| compound | space group | functional | result |
|---|---|---|---|
| CoRh3Si8 | Pm-3m | DFT (PBEsol) | mean linear thermal expansion coefficient at 300 K 7.739 10⁻⁶/K; mean Grüneisen parameter at 300 K 1.552; heat capacity at constant pressure at 300 K 266.9 J/(mol K); entropy at 298.15 K 295.3 J/(mol K) |
| MnNi4Ge | C2/m | r2SCAN meta-GGA | energy above hull 62 meV/atom; cohesive energy 4.49 eV/atom; states at Fermi level 0.47 per eV per atom; unenhanced Sommerfeld coefficient 6.72 mJ/(mol K²); density 8.83 g/cm³ |